DFT results

compound  space group  case  theory  energy margin of the topological classification (G0W0) [eV]  E_inv (G0W0, negative for inverted bands) [eV]  lasting inversion energy from one-shot GW [eV]
BiCdLi  No. 62  start: HSE06  G₀W₀@HSE06 with spin-orbit coupling  0.45  -0.45  -0.45